Simulation summary

## Pr2(HPO3)3·H2O in P21/c, Cl on O's site, site 4e at 0.34 0.12 0.8, in equilibrium with the phases into which the crystal would decompose
r²SCAN with HSE06 band edges results
formation energy (charge +1, Fermi level at VBM): -2.67 eV
formation energy (charge 0, Fermi level at VBM): 3.03 eV
formation energy (charge -1, Fermi level at VBM): 6.74 eV

## Bi$_3$GaS$_3$Te$_3$ in No. 6
HSE results
calculated E$_{gap}$: 1.07 eV

## Ge$_3$Se$_3$S$_4$ glass
r²SCAN results
remark: a learned potential made the glass
ε(0): 6.594

## CuRu$_2$Sc$_3$ in No. 123
PET-MAD-S 1.6 (machine-learned potential) results
volume per atom: 16.6 Å^3/atom

## manganese(III) phosphate (MnPO$_4$) in No. 15
r²SCAN+U results
local magnetic moment on Mn: 3.32 μ_B

## BaLaSi$_2$ in No. 63
r²SCAN results
lattice constant a: 4.660 Å
length of lattice vector b: 14.86 Å
lattice constant c: 6.756 Å
D$_{calc}$: 4.718 g/cm3
average nearest-neighbour interatomic distance: 2.880 Å
average nearest-neighbor distance around Si (CN = 2): 2.454 Å

## SrSO3 in P21/m, at 300 K
r²SCAN results
force from third-order IFCs as % of that from second-order IFCs at classical thermal displacements: 14
four-phonon scattering as a percentage of all scattering of heat-carrying phonons: 18
percentage of lattice thermal conductivity from wave-like tunnelling: 8

## potassium neodymium tungstate (KNdW$_2$O$_8$) in No. 12
r²SCAN results
ω$_{max}$: 960 cm^-1
highest zone-centre LO frequency: 954 cm^-1
mean phonon frequency: 362 cm^-1
Debye temperature Θ$_D$ based on the mean phonon frequency ⟨ω⟩: 695 K
width of the widest forbidden frequency range between phonon bands: 48 cm^-1
ZPVE: 67.4 meV atom⁻¹

## Egyptian blue (CaCuSi$_4$O$_{10}$) in No. 130, neutral Si monovacancy, μ_Si at the Si-rich limit
r²SCAN results
unrelaxed defect formation energy: 15.97 eV
net magnetic moment change Δμ: 0.0 μ_B

## BiMgPSi in No. 24
evGW@r²SCAN results
calculated E$_{gap}$: 0.96 eV

## Cu$_2$F$_6$Fe in No. 1
r²SCAN+U results
net spin moment: 0.00 Bohr magnetons per atom

## Al$_2$Cu$_9$Ge in No. 123
r²SCAN results
Cu 3d electron count per atom (filled states): 9.7
centre of gravity of the occupied Cu 3d states with respect to the Fermi energy: -3.53 eV
Al 3p electron count per atom (filled states): 2.7
centre of gravity of the occupied Al 3p states with respect to the Fermi energy: -4.16 eV
Ge 4s electron count per atom (filled states): 1.6
centre of gravity of the occupied Ge 4s states with respect to the Fermi energy: -9.20 eV

## VNiGe in Pnma, (001) surface, 3.5 Å film
OFR2 results
workfunction: 4.31 eV

## chalcopyrite zinc silicon arsenide in No. 122
r²SCAN results
remark: signs depend on the cell's orientation
electronic part of the linear electro-optic coefficient r$_{63}$: -3.00 pm/V
electronic part of the linear electro-optic coefficient r$_{41}$: -2.95 pm/V

## FeS$_4$Ti$_2$ in No. 216, (111) in-plane biaxial strain of +3%
DFT-LDA results
calculated E$_{gap}$: 0.00 eV

## CdNiPtZr in No. 216
MACE-MPA-0 (machine-learned potential) results
highest zone-center phonon frequency of the computed cell: 163.4 cm^-1

## Ba$_2$Ga$_3$In$_6$ in No. 189
r²SCAN results
principal EFG component V$_{zz}$ at the Ba site: 0.96 ×10²¹ V/m²
asymmetry parameter η of the Ba EFG tensor: 0.00
magnitude of the Ba quadrupole coupling constant: 5.48 MHz
highest pure quadrupole resonance frequency of barium: 2.74 MHz
principal EFG component V$_{zz}$ at the Ga site: -0.96 ×10²¹ V/m²
asymmetry parameter η of the Ga EFG tensor: 0.77

## AsLa$_2$S in No. 166
r²SCAN+rVV10 results
lanthanum 5d density of states at the Fermi energy per eV per lanthanum atom: 0.53
lanthanum 4f density of states at the Fermi energy per eV per lanthanum atom: 0.099
arsenic 4s density of states at the Fermi energy per eV per arsenic atom: 0.001
arsenic 4p density of states at the Fermi energy per eV per arsenic atom: 0.075
sulfur 3p density of states at the Fermi energy per eV per sulfur atom: 0.049

## Bi$_2$NiO$_8$Ru in No. 65
r²SCAN+U results
Ru 4d electron count per atom (filled states): 5.7
DOS-weighted average of E − E$_{VBM}$ over occupied Ru 4d states: -3.75 eV
O 2p electron count per atom (filled states): 4.9
DOS-weighted average of E − E$_{VBM}$ over occupied O 2p states: -3.65 eV

## SrLa2YIr in P4/mmm
r²SCAN results
first-neighbor distance r(La–Ir): 2.85 Å
first-neighbor distance r(Y–Ir): 2.86 Å
first-neighbor distance r(Sr–Y): 4.03 Å

## Zr3IBr7 in P3m1
r²SCAN+rVV10 results
avg. Bader charge (Zr): 1.68 e
avg. Bader charge (I): -0.54 e
avg. Bader charge (Br): -0.64 e

## half-Heusler AsCoTi
r²SCAN results
net spin moment: 0.00 Bohr magnetons per atom

## Mg5Rh in C2/m
r²SCAN results
mean Mg Bader volume: 12.3 Å^3
mean Rh Bader volume: 54.9 Å^3

## ClEu$_2$H$_3$ in No. 164, 151Eu Mössbauer spectroscopy
r²SCAN results
δ$_{IS}$ (Eu, rel. to EuF$_3$): -11.5 mm/s
nuclear quadrupole coupling constant of europium: 12.77 mm/s
principal EFG component V$_{zz}$ at the Eu site: 10.2 ×10²¹ V/m²
asymmetry parameter η of the Eu EFG tensor: 0.00